Crystal & Symmetry & Functional & Average Bader volume per Pm atom [Å3] & Average Bader volume per O atom [Å3] & Average Bader volume per Cl atom [Å3] \\
\hline
PmOCl & P4/nmm & r²SCAN & 16.5 & 12.5 & 25.6 \\